formula  symmetry  method  remark  energy of formation [eV per atom]
HfTiAsB  #186  revTPSS  -  -0.83
Ir-Rh-Zn-Ga compound IrRhZnGa  #216  PET-OMat-S (machine-learned potential)  -  -0.47
Co3Sn3As4  P21/c  r²SCAN+rVV10  -  -0.12
Cr-Fe-Co-Al compound CrFeCo₄Al₂  #166  DFT (PBEsol)  -  -0.29
Y₃Tl₃S₃TeSe₂  #8  hybrid DFT (HSE06)  -  -1.56
Sr2Ca2Zn3Si5  P-6m2  DFT (r2SCAN)  -  -0.49
mercury beryllium sulfide HgBeS₂  #122  HSE06+D3  -  -0.71
HgInPSe  #160  WC  -  -0.23
Ni-Cu compound Ni₅Cu₇  #65  optB88-vdW  doubtful: it includes the strain energy of another functional's geometry  0.03
magnesium copper selenide MgCu₂Se₂  #164  hybrid DFT (HSE06)  -  -0.69
Ti-Rh-In compound Ti₂Rh₂In  #127  MACE-MPA-0 (machine-learned potential)  -  -0.66
NaLiMoF6  C2/c  r²SCAN+U  -  -2.94
titanium palladium arsenide TiPdAs  #62  DFT (r2SCAN)  -  -0.79
SrBiO3  C2/m  DFT (PBEsol)  -  -1.92
zinc iridium sulfide ZnIr₂S₄  #227  DFT (PBEsol)  -  -0.56
Ba5SiI4  I4/m  DFT (r2SCAN)  -  -1.44
TbSiSe₃  #148  DFT (r2SCAN)  -  -1.31
Mg-V-Ni compound MgVNi₆  #123  DFT (r2SCAN)  -  -0.17
Ba-Pt-In compound Ba₃Pt₈In  #160  DFT (r2SCAN)  -  -0.75
yttrium titanium aluminum carbide Y₂TiAlC  #123  DFT (r2SCAN)  -  -0.52
scandium hafnium palladium silicide ScHf₂Pd₄Si₄  #71  DFT (r2SCAN)  -  -0.90
Sc₂GeS₄  #227  hybrid DFT (HSE06)  -  -1.52
KNa3GeNb2TeO12  R3  DFT (r2SCAN)  -  -2.19
Ga4Se3S2  C2/m  BEEF-vdW  -  -0.44